First-principles data

alumotantite (AlTaO4), conduction electrons by HSE06 + SOC => peak τ-scaled power factor σS²/τ at 300 K 13 ×10¹⁰ W/(m K² s), peak τ-scaled power factor σS²/τ at 600 K 24 ×10¹⁰ W/(m K² s), peak τ-scaled power factor σS²/τ at 900 K 29 ×10¹⁰ W/(m K² s)
La4FeSn8 (Pmm2) by r2SCAN => E_form -0.6 eV/atom
RuZn2Si (ruthenium zinc silicide) (P6_3/mmc, no. 194), (10-10) face, 10.3 Å film by BEEF-vdW (remark: doubtful: it includes the strain energy of another functional's geometry) => γ_surf 1.7 J/m2
CrP2O7 (P-1) by r²SCAN+U shifted to the HSE06 gap => direct absorption edge (α = 1 μm⁻¹) 4.78 eV, calculated E_onset − Eg 0.26 eV, direct absorption edge (α = 10 μm⁻¹) 5.56 eV, α_dir(589 nm) 0.00 per μm, theoretical maximum power conversion efficiency of a 0.5 μm thick solar cell from direct absorption 0.0 %